According to DFT-r2SCAN, tetragonal scheelite BiVO4 (space group I41/a) has an electron Fröhlich coupling constant α of 3.03 and a Fröhlich polaron binding energy for electrons of 157.7 meV.